First-principles data

Zr2CB [P-3m1], on the lattice of Zr2CN by PBEsol => resistivity–mean free path product in the basal plane 17.49 10⁻¹⁶ Ω m², ρλ along the c-axis 6.376 10⁻¹⁶ Ω m²